DFT results

DFT-LDA predicts that AlAs (space group P42/mnm) has a lowest Γ-point phonon frequency excluding acoustic modes (imaginary reported as negative) of 24.98 cm⁻¹.
r2SCAN meta-GGA predicts that a neutral missing barium atom in BaSrTi2O6 (space group P4/mmm) (Ba-rich) has a ΔEf without atomic relaxation of 10.18 eV and a change in total magnetic moment of 0.0 μB.
r²SCAN+U predicts that VSiF6 (space group R-3) (at 600 K) has an upper cut-off frequency enclosing 50% of the integrated spectral thermal conductivity κ(ω) of 68 cm⁻¹ and an upper cut-off frequency enclosing 90% of the integrated spectral thermal conductivity κ(ω) of 246 cm⁻¹.
GGA-PBEsol gives a MgPbSnSe3(11-20) slab (space group P3m1) (8.3 Å film) a surface electron affinity of 3.64 eV.
r2SCAN meta-GGA gives ordered Ge0.5Si0.5S2 (space group I-4) a net spin moment of 0.00 Bohr magnetons per atom.
r²SCAN+rVV10 predicts that Th4OsRhTe2 (space group P2/m) has a rhodium electric field gradient (Vzz) of -6.91 ×10²¹ V/m² and a rhodium electric field gradient (EFG) asymmetry parameter of 0.03.
r2SCAN meta-GGA predicts that CaMgAu (space group P-62m) has an interband contribution to ε2 at 0.5 eV of 112, an interband contribution to ε2 at 0.75 eV of 43, an interband contribution to ε2 at 1 eV of 24, an interband contribution to ε2 at 1.25 eV of 18, an interband contribution to ε2 at 1.5 eV of 20 and an interband contribution to ε2 at 2 eV of 12.
r2SCAN meta-GGA gives Sc2PdIn (space group P4/mmm) a scandium electric field gradient (Vzz) of 0.50 ×10²¹ V/m², a scandium electric field gradient (EFG) asymmetry parameter of 0.00, an unsigned quadrupole coupling constant (QCC) of Sc of 2.67 MHz, a max. NQR freq. (Sc) of 0.572 MHz, a palladium electric field gradient (Vzz) of 1.72 ×10²¹ V/m² and a palladium electric field gradient (EFG) asymmetry parameter of 0.00.
r2SCAN meta-GGA predicts that TiVRuAl (space group F-43m) has an unscreened plasma frequency of 3.55 eV, a root-mean-square Fermi velocity of 3.03 ×10⁵ m/s, a λ × ρ0 of 12.1 ×10⁻¹⁶ Ω m² and a transport spin polarisation of 37 %.
CAM-B3LYP gives CaSiPAs (space group I2_12_12_1) a theoretical band-gap energy of 4.40 eV.
r2SCAN meta-GGA gives Sc12Ni5Sn (space group Immm) a tin electric field gradient (Vzz) of 5.46 ×10²¹ V/m² and a tin electric field gradient (EFG) asymmetry parameter of 0.13.
r2SCAN meta-GGA gives Sr8Ag2Ga (space group Cm) a magnetic polarization J of 0.001 T and a spin polarisation P(EF) of -34 %.
r²SCAN+rVV10 gives EuSn5I12 (space group C2/m) an energy above the ground-state hull of 2 meV/atom, an E_coh of 2.81 eV per atom, a ρ_calc of 5.08 g/cm3 and a formation energy with SOC of -0.722 eV per atom.
r²SCAN + SOC predicts that MgMn3Ru3As4 (space group P-6m2) has a magnetocrystalline anisotropy constant of 0.75 MJ/m³, a magnetic anisotropy ΔE of 0.26 meV per magnetic atom, a magnetocrystalline anisotropy field μ₀H_A of 2.9 T, a magnetic hardness parameter of 1.47, a theoretical maximum energy product of 87 kJ/m³ and a total spin magnetisation (μ₀M_spin) of 0.66 T.
r2SCAN meta-GGA gives VPt8Zn2 (space group C2/m) a DOS at EF with SOC of 0.79 per eV per atom and a cohesive energy per atom with spin-orbit coupling (SOC) of 4.82 eV per atom.
HSE06 hybrid DFT predicts that a C9H7AgBF4N7(001) slab (space group P2_1/m) (2 F termination above B, from the bulk band edges) has a surface electron affinity of 4.00 eV.
r2SCAN meta-GGA gives Nb5In (space group P4/mmm) an unscreened plasma frequency of 4.48 eV, a root-mean-square Fermi velocity of 4.36 ×10⁵ m/s, a λ × ρ0 of 11.4 ×10⁻¹⁶ Ω m², an ωp,min of 3.47 eV, a largest intraband plasma frequency of 4.91 eV and a resistivity × MFP along the best axis of 9.73 ×10⁻¹⁶ Ω m².
r2SCAN meta-GGA predicts that BiZn2SbO6 (space group R3) has a high-frequency relative permittivity of 4.59, an ionic contribution to the dielectric constant of 23.1, a refraction index of 2.14, an optical anisotropy Δn of 0.025, a R (below Eg) of 0.132 and an optical polarizability of 17.2 Å³ per formula unit.
r2SCAN meta-GGA gives NaLiH2 (space group R-3m) a sodium electric field gradient (Vzz) of -0.66 ×10²¹ V/m², a sodium electric field gradient (EFG) asymmetry parameter of 0.00, an unsigned quadrupole coupling constant (QCC) of Na of 1.66 MHz, a max. NQR freq. (Na) of 0.830 MHz, a lithium electric field gradient (Vzz) of 0.076 ×10²¹ V/m² and a lithium electric field gradient (EFG) asymmetry parameter of 0.00.
r2SCAN meta-GGA predicts that a Cu5Au4Al(02-1) slab (space group P-1) has a work function φ of 4.93 eV.
r²SCAN+rVV10 gives Y2AgSb4 (space group P-4m2) a real part ε1 of the complex permittivity for 633 nm light of -0.45 and an optical dielectric constant (imaginary part, 633 nm) of 9.8.
MS1 predicts that a MgPb3S2Se2(10-10) slab (space group R-3m) (5.9 Å film) (remark: doubtful: it includes the strain energy of another functional's geometry) has an E_surf of 0.38 J/m2.
r2SCAN meta-GGA gives PuMnRuSi2 (space group I-4m2) a manganese electric field gradient (Vzz) of 1.31 ×10²¹ V/m², a manganese electric field gradient (EFG) asymmetry parameter of 0.58, an unsigned quadrupole coupling constant (QCC) of Mn of 10.5 MHz, a max. NQR freq. (Mn) of 2.97 MHz, a ruthenium electric field gradient (Vzz) of 2.21 ×10²¹ V/m² and a ruthenium electric field gradient (EFG) asymmetry parameter of 0.14.
r²SCAN's bands fitted to HSE06's (with spin-orbit coupling) gives NaInSb3As (space group Pnma) (temperature: 600, bands: hse06, carriers: electrons, doping: 19) an Eg used (HSE06+SOC) of 0.67 eV.